DFT results

When LiBeSb (space group P4/nmm) is calculated with HSE06 hybrid DFT, the volume of the unit cell is 107.0 Å³ and the number of formula units Z is 2.